{"compound": "hexagonal Ga2AlPdSr2", "space_group": "P-6m2, No. 187", "method": "vdW-DF3-opt1", "conventional cell volume (6 atoms) [Å³]": 147.7}
{"compound": "monoclinic LiSeAsTe", "space_group": "Cm, No. 8", "method": "GGA-PBEsol", "unit cell volume (Z = 2) [Å³]": 181.0}
{"compound": "rhombohedral NbZrCN", "space_group": "R3m, No. 160", "method": "GGA-PBEsol", "volume of the unit cell (hexagonal axes, 12 atoms) [Å³]": 137.7}
{"compound": "ScAgGa", "space_group": "P-6m2", "method": "HSE", "cell volume (Z = 1) [Å³]": 55.95}
{"compound": "ZrNi4Au", "space_group": "F-43m", "method": "DFT-LDA", "unit-cell volume (24 atoms) [Å³]": 298.7}
{"compound": "trigonal Al2BO3F3", "space_group": "P321, No. 150", "method": "r²SCAN", "cell volume V [Å³]": 78.03, "number of atoms in the cell": 9, "volume per atom [Å³]": 8.670}
{"compound": "delafossite AgInO2", "space_group": "R-3m", "method": "GGA-PBE", "volume of the unit cell (hexagonal axes, 12 atoms) [Å³]": 184.2}
{"compound": "monoclinic Ge2Sb2Se5", "space_group": "Cm, No. 8", "method": "WC", "unit cell volume (18 atoms) [Å³]": 469.9}
{"compound": "orthorhombic SnGe5C2", "space_group": "Pmm2, No. 25", "method": "PET-OMat-S (machine-learned potential)", "unit cell volume [Å³]": 140.4, "number of formula units Z": 1}
{"compound": "monoclinic ZrLaF7", "space_group": "C2/m, No. 12", "method": "r2SCAN+rVV10", "volume of the conventional unit cell (Z = 4) [Å³]": 504.0, "volume per atom [Å³]": 14.00}
{"compound": "rhombohedral HgLa2Na2O5", "space_group": "R-3m, No. 166", "method": "r²SCAN", "unit cell volume (hexagonal axes, Z = 6) [Å³]": 1036}
{"compound": "ScBN2", "space_group": "C2/m", "method": "MACE-MPA-0 (machine-learned potential)", "cell volume (Z = 4) [Å³]": 154.7}
{"compound": "monoclinic TaCu2RbS4", "space_group": "C2/m, No. 12", "method": "r²SCAN", "volume of the unit cell (16 atoms) [Å³]": 345.3}
{"compound": "BaNiZnF6", "space_group": "P312", "method": "DFT-LDA", "cell volume (Z = 1) [Å³]": 129.8}
{"compound": "TiNb2Si2", "space_group": "P4/mbm", "method": "r²SCAN", "unit cell volume [Å³]": 155.3, "number of atoms in the cell": 10}
{"compound": "LuCuSSe", "space_group": "C2/m", "method": "r²SCAN", "volume of the conventional unit cell [Å³]": 337.8, "number of formula units Z": 4, "volume per atom [Å³]": 21.11}